formula & symmetry & method & ΔE_hull [meV atom⁻¹] & E_coh per atom [eV per atom] & mass density [g/cc] & DFT+SOC formation energy [eV per atom] \\
\hline
Br4I2K2Nb & C2/m & r2SCAN+rVV10 & 12 & 3.28 & 4.05 & -1.337 \\
K2MgSnTe4 & I-42m & r2SCAN+rVV10 & 0.0 & 3.06 & 4.50 & -0.907 \\